DFT results

[r²SCAN+SOC] monoclinic CuScTe2 (C2/m, no. 12) (remark: The undoped crystal's own electrons and holes change the coefficient by 10 μV/K or more up to 10¹⁸ per cm³ at 300 K, up to 10¹⁹ at 600 K and up to 10²⁰ at 900 K, and the second set's often at heavier doping and lower temperature too. Those values hang on the gap, and on giving electrons and holes the same relaxation time. r2SCAN usually makes a gap too narrow. HSE06 gives these bands a gap of 0.48 eV): undoped Seebeck coefficient (best conducting, 300 K) = 67 μV/K, undoped Seebeck coefficient (best conducting, 600 K) = -36 μV/K, undoped Seebeck coefficient (best conducting, 900 K) = -25 μV/K, undoped Seebeck coefficient (second, 300 K) = 47 μV/K, undoped Seebeck coefficient (second, 600 K) = 164 μV/K, undoped Seebeck coefficient (second, 900 K) = 41 μV/K
[r²SCAN] tetragonal Mg5Ag4In (P4/mmm, no. 123): interband ε2 (0.5 eV) = 61, interband ε2 (0.75 eV) = 29, interband ε2 (1 eV) = 58, interband ε2 (1.25 eV) = 32, interband ε2 (1.5 eV) = 19, interband ε2 (2 eV) = 15
[r²SCAN] tetragonal Mg6Rh2Pt (P4_2/mnm, no. 136): field gradient Vzz (Rh) = -1.68 ×10²¹ V/m², field gradient's asymmetry (Rh) = 0.92
[r²SCAN+rVV10 with HSE06 band edges] tetragonal ordered AlSb0.5As0.5 (I-42d, no. 122), arsenic interstitial (As_i), in the growth that favours it most: formation energy with Fermi level in mid gap = 3.48 eV
[r²SCAN] tetragonal HfNb4Si2Sb (I4/mcm, no. 140): shear modulus = 113 GPa, Young's modulus = 280 GPa
[r²SCAN] hexagonal KGaSi (P6_3/mmc, no. 194): lattice constant a = 4.150 Å, lattice constant c = 10.87 Å, density = 2.805 g/cm³, mean distance to the nearest neighbour = 2.805 Å
[r²SCAN with HSE06 band edges] YCo3O6 (C2/m), F on O's site, site 8j at 0.23 0.33 0.69 (remark: further charges may be stable): emission width at 300 K (hole capture at charge 0) = 0.49 eV
[r²SCAN] monoclinic BiAsO4 (C2/c, no. 15): bulk modulus = 143 GPa
[r²SCAN] rhombohedral KBa3BiO6 (R-3c, no. 167): distance to the next valence band = 0.00 eV
[r²SCAN] orthorhombic Sr2Ag2O3 (Fdd2, no. 43): formation energy = -1.78 eV/atom
[HSE] monoclinic Sr3ZrV2O9 (C2, no. 5): calculated least direct gap = 2.29 eV
[r²SCAN with HSE06 band edges] beta-Al2TiO5, nitrogen dopant on an oxygen site (N_O), site 4c at 0 0.24 0.25: zero phonon line (electron capture at charge 0) = 3.41 eV, relaxation energy (electron capture at charge 0) = 1.06 eV, mean phonon energy (electron capture at charge 0) = 75 meV, lower bound on the Huang Rhys factor (electron capture at charge 0) = 14.0, emission peak if radiative (electron capture at charge 0) = 2.35 eV
[vdW-DF3-opt1] rhombohedral InAlTe3 (R3m, no. 160), two-dimensional structure, 1 layer: cleavage energy = 0.37 J/m2
[r²SCAN] a-Si2N2O, nitrogen-on-oxygen antisite defect (N_O), mean over sites, Fermi level at the valence band's top, against N2 molecules and O2 molecules (remark: the same calculation in HSE06 failed its lab check in oxides; a learned potential made the glass): formation energy (charge +1) = 4.93 eV, formation energy (charge 0) = 4.87 eV, formation energy (charge -1) = 5.73 eV
[r²SCAN] Sc2TiAlN (P4/mmm): reflectance (450 nm) = 56 %, reflectance (550 nm) = 52 %, reflectance (633 nm) = 48 %, reflectance (650 nm) = 48 %
[r²SCAN] monoclinic Ba2Ag6AuZn (C2/m, no. 12): mean Bader charge (Ba) = 1.34 e, mean Bader charge (Ag) = -0.33 e, mean Bader charge (Au) = -0.72 e, mean Bader charge (Zn) = 0.05 e